Simulation summary

LaNi2Sn2 (I4/mmm, tetragonal)
functional: PBEsol
cell volume: 202.3 Å³
number of atoms in the cell: 10

Ti5Se8 (C2/m)
functional: r²SCAN
conventional cell volume: 545.2 Å³
number of formula units Z: 2

AgAuC4K2 (Pmmm, orthorhombic)
functional: HSE06
unit-cell volume: 209.1 Å³
number of atoms in the cell: 8
volume per atom: 26.14 Å³

B3InNP3 (Pm, monoclinic)
functional: SOGGA
cell volume: 103.1 Å³
number of formula units Z: 1
volume per atom: 12.89 Å³

CdCs2GeO2S2 (C2, monoclinic)
functional: r²SCAN
volume of the conventional unit cell: 415.3 Å³
number of atoms in the cell: 16

PtTe2 (C2/m, monoclinic)
functional: PBE
unit cell volume: 155.2 Å³
number of atoms in the cell: 6
volume per atom: 25.86 Å³

HgLi2S2Se2Si (Fmm2, orthorhombic)
functional: PBEsol
conventional cell volume (32 atoms): 707.0 Å³

zinc-blende CdS (F-43m)
functional: PBEsol
volume of the conventional unit cell (Z = 4): 198.5 Å³